orthorhombic CrPd5Cu2 (space group No. 55) by r2SCAN meta-GGA → E_above_hull 25 meV/atom, atomisation energy per atom 4.09 eV/atom, Fermi-level density of states 0.53 per eV per atom, bare Sommerfeld coefficient 9.92 mJ/(mol K²), density 10.54 g/cm3
orthorhombic AlCoSe3 (space group No. 36) by PBEsol+DMFT → coefficient of the T-linear term in the electronic heat capacity 1.775 mJ/(mol K²)